Computed values

crystal, space group, functional, result
Y6SbAs2P3, C2/m, DFT (r2SCAN), energy above hull 28 meV/atom; cohesive energy 5.34 eV/atom; states at Fermi level 0.09 per eV per atom; unenhanced Sommerfeld coefficient 2.6 mJ/(mol K²); density 5.05 g/cm³; formation energy with spin-orbit coupling -1.748 eV/atom
Ga4NiCoSc2, Amm2, DFT (r2SCAN), energy above hull 11 meV/atom; cohesive energy 4.19 eV/atom; states at Fermi level 0.59 per eV per atom; unenhanced Sommerfeld coefficient 11.12 mJ/(mol K²); density 6.61 g/cm³
ordered SrGa1.5Al2.5, P-4m2, DFT (r2SCAN), energy above hull 34 meV/atom; cohesive energy 3.37 eV/atom; states at Fermi level 0.24 per eV per atom; unenhanced Sommerfeld coefficient 2.80 mJ/(mol K²); density 4.01 g/cm³
AlIrRhY2, Imm2, DFT (r2SCAN), energy above hull 0.0 meV/atom; cohesive energy 5.85 eV/atom; states at Fermi level 0.49 per eV per atom; unenhanced Sommerfeld coefficient 5.80 mJ/(mol K²); density 8.25 g/cm³; formation energy with spin-orbit coupling -0.968 eV/atom